Simulation summary

Task: estimate the r2SCAN+rVV10 result for Mn3ZrS5 (#12).
Answer: total magnetic moment per formula unit 0.00 μB

Q: What does r2SCAN meta-GGA give for Mn2FePd6Zn (I-4m2)?
A: The total magnetic moment per formula unit is 0.00 μB.

Q: What does r2SCAN meta-GGA give for Ta6VFe (#47) (remark: another spin order may be lower)?
A: The total magnetic moment per formula unit is 0.81 μB.

Q: What does r2SCAN meta-GGA give for Rh2CuTl2Sn (Cmmm)?
A: The total magnetic moment per formula unit is 0.00 μB.

Q: What does r2SCAN meta-GGA give for garnet-type Ca3Dy2Ge3O12 (remark: 4f moments left out)?
A: The total magnetic moment per formula unit is 0.00 μB.

Q: What does r2SCAN meta-GGA give for CdRhF6 (P-31c) (remark: another spin order may be lower)?
A: The total magnetic moment per formula unit is 1.00 μB.

Q: What does DFT (PBEsol) give for MnPd2Al4 (#12) (remark: another spin order may be lower)?
A: The total magnetic moment per formula unit is 1.85 μB.

Task: estimate the PBE0 result for Cs2NaLuF6 (#225).
Answer: total magnetic moment per formula unit 0.00 μB

Task: estimate the r2SCAN meta-GGA result for YCoCu (Imma).
Answer: total magnetic moment per formula unit 0.00 μB

Q: What does r2SCAN meta-GGA give for CaRu2Be3 (#191)?
A: The total magnetic moment per formula unit is 0.00 μB.

Task: estimate the r2SCAN meta-GGA result for manganese aluminum (#129).
Answer: total magnetic moment per formula unit 0.00 μB

Q: What does HSE06 hybrid DFT give for scheelite-type lead tungstate?
A: The total magnetic moment per formula unit is 0.00 μB.

Q: What does r2SCAN+rVV10 give for lead titanate (#38)?
A: The total magnetic moment per formula unit is 0.00 μB.

Q: What does r2SCAN meta-GGA give for NaTh2N3 (#194)?
A: The total magnetic moment per formula unit is 0.00 μB.

Q: What does r2SCAN meta-GGA give for Na4Ba3SrH12 (#6)?
A: The total magnetic moment per formula unit is 0.00 μB.

Task: estimate the r2SCAN meta-GGA result for Ag3TaS4 (P-43n).
Answer: total magnetic moment per formula unit 0.00 μB

Task: estimate the r2SCAN meta-GGA result for Mg5ZnSb2As2 (#156).
Answer: total magnetic moment per formula unit 0.00 μB

Q: What does r2SCAN meta-GGA give for CaNdNi6 (R-3m) (remark: 4f moments left out; the magnetic order is undecided)?
A: The total magnetic moment per formula unit is 1.50 μB.

Q: What does r2SCAN+U give for TlCuVO4 (#33)?
A: The total magnetic moment per formula unit is 0.00 μB.

Q: What does r2SCAN meta-GGA give for SrTaN2 (#166)?
A: The total magnetic moment per formula unit is 0.00 μB.

Task: estimate the r2SCAN meta-GGA result for zinc indate (#74).
Answer: total magnetic moment per formula unit 0.00 μB

Task: estimate the DFT (PBE) result for Be4Si2O7F2 (#44).
Answer: total magnetic moment per formula unit 0.00 μB

Task: estimate the TM result for SrCuCl4 (#140) (remark: not the ground state).
Answer: total magnetic moment per formula unit 1.00 μB

Q: What does PBEsol+SOC give for Mg2Sc2Co (#139) (remark: other calculations of this phase find no net moment)?
A: The total magnetic moment per formula unit is 0.68 μB.

Q: What does HSE06 hybrid DFT give for CoAgInSe3 (Cm) (remark: not the ground state)?
A: The total magnetic moment per formula unit is 3.0 μB.

Task: estimate the r2SCAN+rVV10 result for PbYCl5 (#5).
Answer: total magnetic moment per formula unit 0.00 μB

Task: estimate the r2SCAN+rVV10 result for Na2PdSn3 (#123).
Answer: total magnetic moment per formula unit 0.00 μB

Task: estimate the r2SCAN meta-GGA result for Zr3Mn8Al (#156).
Answer: total magnetic moment per formula unit 0.00 μB

Task: estimate the r2SCAN meta-GGA result for A15 V3Ge (#223) (remark: the magnetic order is undecided).
Answer: total magnetic moment per formula unit 0.49 μB

Task: estimate the r2SCAN+U result for Fe8MoO3(PO4)(P2O7)3 (#1).
Answer: total magnetic moment per formula unit 0.00 μB

Task: estimate the DFT (PBE) result for Co2PtGe (#225) (remark: another spin order may be lower).
Answer: total magnetic moment per formula unit 2.74 μB

Task: estimate the r2SCAN meta-GGA result for Co4ZnB4 (#71).
Answer: total magnetic moment per formula unit 0.00 μB